Computed values

Task: estimate the DFT-HSE06 result for Li on Hg's site in HgGa4P4Se [R3m].
Answer: trap level Et − Ev (0/-) 0.05 eV and trap depth Ec − Et (0/-) 1.58 eV